formula & symmetry & method & remark & E_form [eV per atom] & experimental value \\
\hline
tetragonal AlCo₂Ir₂V₂Zn & #115 & DFT (r2SCAN) & - & -0.5 & - \\
rhombohedral Cr₉Cu₃Se₁₆ & #160 & DFT (r2SCAN) & - & -0.7 & - \\
MnTe2 & P-3m1 & SCAN+rVV10 & - & -0.4 & MnTe2 (Pa-3): formation enthalpy = -30 kcal/mol (298 K) \\
BaPd2Ag4 & I4/mmm & hybrid DFT (HSE06) & doubtful: it includes the strain energy of another functional's geometry & -0.2 & - \\